Computed values

crystal, symmetry, system, functional, remark, result
Zn7Al, "Fm-3m, #225", -, PBEsol, -, formation energy per atom 0.03 eV atom⁻¹
CaRu2O6, "P-31m, #162", -, "HSE06 fit to orders, Monte Carlo", "classical, and 304 K with the quantum factor", Néel temperature TN from a fit to HSE06 energies of magnetic orderings 182 K
Cu8P, I4/mmm, -, r2SCAN, -, G 48.7 GPa; Young's modulus E 132 GPa; negative ratio of transverse to axial strain 0.36; density ρ 8.60 g/cm^3; incompressibility K 158 GPa; elastic anisotropy (universal index) 1.4
C11H10CdN2O5, "P-1, #2", -, r2SCAN+rVV10, -, G 7.7 GPa; Young's modulus E 20.4 GPa; negative ratio of transverse to axial strain 0.32; density ρ 2.14 g/cm^3; incompressibility K 14.9 GPa; elastic anisotropy (universal index) 5.4
ordered In0.875Al0.125As, "F-43m, #216", "O_As center, site 16e at 0.88 0.88 0.88, in the growth that favours it most", r2SCAN+rVV10 with HSE06 band edges, further charges may be stable, energy of defect formation with the Fermi level at the gap centre 3.26 eV
ordered FrNa0.5Li0.5Se, "P-4m2, #115", "+3% uniaxial strain along [100], other dimensions held", PBEsol, -, median of the energy distribution of optical transitions 5.106 eV; strain energy 2.801 meV per atom; applied uniaxial stress (σ > 0 for tension) 0.963 GPa
TeSeO4, "P2_1, #4", -, r2SCAN+rVV10, -, formation energy per atom -0.93 eV atom⁻¹
Ba2Pt4AgBi3, "P-4m2, #115", -, r2SCAN+rVV10, -, volume 25.1 Å3/atom